YMnNi₄ (Cmmm) was studied in r2SCAN, where its DOS(E_F) equals 0.58 per eV per atom.
Within MS1, Y₃Ru₂Cd (P4/mmm) (remark: doubtful: it includes the strain energy of another functional's geometry) is found to have a formation enthalpy of -0.37 eV atom⁻¹.